crystal & symmetry & case & method & remark & result \\
\hline
Au3In2Sn & P21/m & - & r2SCAN & - & average partial charge on gold by Bader partitioning -0.75 e; average partial charge on indium by Bader partitioning 0.76 e; average partial charge on tin by Bader partitioning 0.74 e \\
MgPb2Se3 & P-3m1 & neutral magnesium-site vacancy, 48-atom cell, chemical potentials of the pure elements & HSE06 & doubtful: it includes the strain energy of another functional's geometry & formation enthalpy 3.93 eV \\
yttrium vanadate & I41/amd & free holes & HSE06 + spin-orbit coupling & - & S (300 K, doping 1e+18 cm⁻³) 707 uV/K; S (300 K, doping 1e+19 cm⁻³) 509 uV/K; S (300 K, doping 1e+20 cm⁻³) 312 uV/K; S (300 K, doping 1e+21 cm⁻³) 136 uV/K \\
Yb4As2O & I4/mmm & - & r2SCAN + spin-orbit coupling & The undoped crystal's own electrons and holes change the coefficient by 10 μV/K or more up to 10²¹ per cm³ at 300 K, up to 10²¹ at 600 K and up to 10²¹ at 900 K, and the second set's often at heavier doping and lower temperature too. Those values, of which some even have their sign reversed, hang on the overlap, and on giving electrons and holes the same relaxation time. r2SCAN can close a real gap; The holes are so heavy that they may hop rather than move in bands, which the calculation assumes & a-axis electrical conductivity per relaxation time σ/τ of the undoped material at room temperature 18 ×10¹⁸ per Ω m s; a-axis electrical conductivity per relaxation time σ/τ of the undoped material at 600 K 50 ×10¹⁸ per Ω m s; a-axis electrical conductivity per relaxation time σ/τ of the undoped material at 900 K 87 ×10¹⁸ per Ω m s; intrinsic electrical conductivity in the c direction divided by the relaxation time at room temperature 7.3 ×10¹⁸ per Ω m s; intrinsic electrical conductivity in the c direction divided by the relaxation time at 600 K 17 ×10¹⁸ per Ω m s; intrinsic electrical conductivity in the c direction divided by the relaxation time at 900 K 28 ×10¹⁸ per Ω m s \\
La2NiZrS5 & Cmc21 & - & r2SCAN & - & V/N 20.8 Å³/atom \\
AcAg2 & P6/mmm & - & r2SCAN & - & DOS(EF) (with SOC) 0.55 per eV per atom \\
Pd3Te2 & R32 & - & r2SCAN & - & interband part of Im ε(ω) at a photon energy of 0.5 eV 28; interband part of Im ε(ω) at a photon energy of 0.75 eV 48; interband part of Im ε(ω) at a photon energy of 1 eV 44; interband part of Im ε(ω) at a photon energy of 1.25 eV 32; interband part of Im ε(ω) at a photon energy of 1.5 eV 20; interband part of Im ε(ω) at a photon energy of 2 eV 16 \\
K3SrMg2Cl9 & P-3m1 & - & r2SCAN+rVV10 & - & energy above the ground-state hull 66 meV/atom; cohesive energy of the solid 3.70 eV per atom; D_calc 2.30 g cm⁻³ \\
Sc2Pd & Pnma & - & r2SCAN & - & principal component of the electric field gradient at the palladium site 6.64 ×10²¹ V/m²; quadrupole asymmetry parameter for palladium 0.58; absolute value of the nuclear quadrupole coupling constant of palladium 106 MHz; frequency of the uppermost Pd NQR line 30.0 MHz \\
Ti2Ni2GaSb & I-42d & (0 0 1) slab, terminated by Ti over GaSb and, on the other side, terminated by 2 Ni over Ti & r2SCAN & - & avg. surface energy γs 2.17 J m-2; average tensile surface stress (τ11 + τ22)/2 2.1 N/m \\
YMnRuSi2 & I-4m2 & Mössbauer hyperfine parameters of 99Ru & r2SCAN & - & δ(Ru) relative to metallic Ru -0.25 mm/s; Mössbauer quadrupole coupling of ruthenium 0.12 mm/s; principal component of the electric field gradient at the ruthenium site 1.51 ×10²¹ V/m²; quadrupole asymmetry parameter for ruthenium 0.00 \\
Ta6O & C2/m & (001) in-plane biaxial strain of -1.2% & r2SCAN & - & V/N 16.1 Å³/atom \\
Sc2TeSe2 & Immm & nitrogen-on-tellurium substitution, in the growth regime where the defect forms most readily & r2SCAN+rVV10 with HSE06 band edges & - & ΔHf (EF = E_VBM + Eg/2) 2.35 eV \\
ScPt2In & P63/mmc & - & r2SCAN & - & computed band gap Eg 0.00 eV \\
Au4Zn4Ge & I4/mmm & - & MACE-MPA-0 (machine-learned potential) & without LO-TO splitting & ω_max(Γ) 136 1/cm \\
Na2MgPt2O6 & C2/m & - & r2SCAN & - & Pt 5d orbital occupancy per atom 7.7; occupied Pt 5d band centre relative to the VBM -3.45 eV; O 2p orbital occupancy per atom 5.0; occupied O 2p band centre relative to the VBM -3.34 eV \\
Au2CuAl & Cm & - & r2SCAN & - & D(EF) 0.25 per eV per atom \\
hexagonal β-cuprous thiocyanate & - & copper self-interstitial & r2SCAN with HSE06 band edges & - & ε(+1/-1) − Ev 1.25 eV; Ec − ε(+1/-1) 1.95 eV; ε(-1/-2) − Ev 1.73 eV; Ec − ε(-1/-2) 1.47 eV; ε(-2/-3) − Ev 3.01 eV; Ec − ε(-2/-3) 0.19 eV \\
AuRhGeS4 & Imma & - & HSE06 & - & electron effective mass m* 0.32 mₑ \\
LaPtAl & Pnma & - & r2SCAN & - & hyperbolic bandwidth 0.00 eV; mean interband ε″ (800–2500 nm) 45 \\
ScCr2B2 & I4/mmm & - & r2SCAN & metallic, and in good metals electrons carry most of the heat & B/G ratio 2.24; vl 8.22 km s⁻¹; shear sound velocity 4.35 km s⁻¹; mean sound velocity vm 4.86 km s⁻¹; Debye temperature 658 K; lower limit of lattice thermal conductivity 1.9 W/m·K \\
LaPdAgZn & R3m & - & r2SCAN & - & interband part of Im ε(ω) at a photon energy of 0.5 eV 57; interband part of Im ε(ω) at a photon energy of 0.75 eV 40; interband part of Im ε(ω) at a photon energy of 1 eV 35; interband part of Im ε(ω) at a photon energy of 1.25 eV 22; interband part of Im ε(ω) at a photon energy of 1.5 eV 16; interband part of Im ε(ω) at a photon energy of 2 eV 10 \\
Cu5Si2S7 & C2 & - & r2SCAN & - & mean Bader basin volume V_Bader of Cu 13.2 Å³; mean Bader basin volume V_Bader of Si 6.3 Å³; mean Bader basin volume V_Bader of S 23.6 Å³ \\
SrIrF6 & P-1 & - & r2SCAN & - & electron effective mass at 10° from the normal to the bc plane 7.0 mₑ; effective electron mass along a direction 15° from [010] 15 mₑ \\
BN & F-43m & S on N's site next to interstitial H & HSE06 & S_N–H_i(+2) is lower with its parts further apart; shallow levels aren't counted & highest charge state in which the defect is stable 2 e \\
orthorhombic lead hafnium oxide & Pbam & - & AM05 & - & orientation-averaged shear modulus G 74.7 GPa; polycrystalline elastic modulus E 188 GPa; isotropic transverse contraction ratio 0.259; elastic modulus C11 191 GPa; elastic modulus C12 90.2 GPa; elastic modulus C13 58.3 GPa \\
Rb2GdDyO4 & P-3m1 & - & r2SCAN & - & total magnetization excluding the 4f moments of dysprosium 0.00 μB per formula unit \\
olivine-type magnesium thioaluminate & - & aluminum on the sulfur site, growth environment most conducive to this defect, lattice site 4c (0.07, 0.25, 0.77) & r2SCAN with HSE06 band edges & further charges may be stable & formation energy in the -3 charge state with the Fermi level at the valence band maximum 14.61 eV \\
SrRhAl4Si2 & P4/mmm & (102) surface & r2SCAN & - & γ_surf 0.99 J m-2 \\
Hf4NbC5 & I4/m & - & r2SCAN & - & principal component of the electric field gradient at the hafnium site 2.33 ×10²¹ V/m²; quadrupole asymmetry parameter for hafnium 0.19; absolute value of the nuclear quadrupole coupling constant of hafnium 190 MHz; frequency of the uppermost Hf NQR line 40.6 MHz; principal component of the electric field gradient at the niobium site 2.90 ×10²¹ V/m²; quadrupole asymmetry parameter for niobium 0.00 \\
KAlSTe & I212121 & same cell size and shape as AgAlSTe & M11 & - & computed band gap Eg 7.59 eV \\
Rb2CeSc2S6 & C2/m & at 300 K & r2SCAN+rVV10 & - & third-order force as a percentage of the second-order force for classical thermal displacements 19; Γ_4ph as a percentage of Γ_total for heat-carrying phonons 7; percent of lattice heat conduction due to interband phonon tunneling 7 \\